With PET-OMat-S (machine-learned potential), we obtain for La2TiAlSe6 (lanthanum titanium aluminum selenide) in Fm-3m a unit cell volume (40 atoms) of 976.7 Å³.
With SOGGA, we obtain for Pt3In intermetallic in I4/mmm a unit cell volume (Z = 2) of 126.8 Å³.
Calculations on La6Fe9Al5 intermetallic in I4/mcm with r²SCAN yield a conventional cell volume (80 atoms) of 1656 Å³.
With HSE06, we obtain for La4AlPt3Ge4 (lanthanum aluminum platinum germanide) in C2 a cell volume V of 556.3 Å³, a number of formula units Z of 2 and a volume per atom of 23.18 Å³.
Calculations on BaPt5In2 intermetallic in Pnnm with r²SCAN yield a volume of the conventional unit cell (Z = 2) of 325.1 Å³.
Calculations on Ca4SeS3 in I-43m with r2SCAN+rVV10 yield a volume of the conventional unit cell of 1508 Å³ and a number of formula units Z of 8.
Calculations on Hf6PtPd intermetallic in Pm-3 with PET-OMat-S (machine-learned potential) yield a unit cell volume of 159.3 Å³ and a number of formula units Z of 1.
Calculations on RbSrCl3 (rubidium strontium chloride) in R-3 with HSE06 yield a conventional cell volume (hexagonal axes, Z = 6) of 1106 Å³.
Calculations on Pr3Ni2Sn7 in Cmmm with r²SCAN yield a unit-cell volume (Z = 2) of 583.0 Å³ and a volume per atom of 24.29 Å³.
With r²SCAN, we obtain for lithium bisulfide (LiHS) in C2 a unit cell volume of 382.1 Å³ and a number of atoms in the cell of 24.
Calculations on Hf3GeO8 in Cm with PBEsol yield a cell volume V (Z = 2) of 312.0 Å³.
Calculations on GaAl5As6 (gallium aluminum arsenide) in C2/m with SevenNet-0 (machine-learned potential) yield a unit cell volume of 453.3 Å³, a number of atoms in the cell of 24 and a volume per atom of 18.89 Å³.
With r2SCAN+rVV10, we obtain for ThSiH in Cmcm a cell volume V of 198.4 Å³ and a number of formula units Z of 4.
With MACE-MPA-0 (machine-learned potential), we obtain for Tl3AsSeS2 in Cm a unit cell volume of 421.3 Å³ and a number of atoms in the cell of 14.
With rVV10, we obtain for Sn2Pb6Se5Te3 in Pm a cell volume of 513.2 Å³ and a number of atoms in the cell of 16.
Calculations on 4H-SnS2 in P63mc with r2SCAN+D3(BJ) yield a unit cell volume (Z = 2) of 137.9 Å³.
With r²SCAN, we obtain for Sr5LaAlSi5 (strontium lanthanum aluminum silicide) in Amm2 a unit cell volume (24 atoms) of 674.9 Å³ and a volume per atom of 28.12 Å³.
With r²SCAN, we obtain for CaSc4Au5 intermetallic in P4/mmm a volume of the conventional unit cell (Z = 1) of 200.8 Å³.
Calculations on ThP2N4 in C2 with r²SCAN yield a unit cell volume of 342.2 Å³ and a number of formula units Z of 4.
With LDA, we obtain for Ti2Pt intermetallic in I4/mmm a unit-cell volume of 90.80 Å³ and a number of atoms in the cell of 6.
Calculations on ordered PbS0.5Te0.5 in R3m with MACE-MPA-0 (machine-learned potential) yield a cell volume V (hexagonal axes) of 397.3 Å³ and a number of atoms in the cell of 12.
Calculations on Ge3Si3N8 in R-3m with SevenNet-l3i5 (machine-learned potential) yield a cell volume (hexagonal axes) of 390.7 Å³, a number of formula units Z of 3 and a volume per atom of 9.302 Å³.
Calculations on Mo2Be10C7 (molybdenum beryllium carbide) in R-3m with r²SCAN yield a unit cell volume (hexagonal axes) of 422.9 Å³, a number of atoms in the cell of 57 and a volume per atom of 7.420 Å³.
With r2SCAN-L, we obtain for Sc2TeSe in P4/mmm a cell volume of 92.06 Å³ and a number of formula units Z of 1.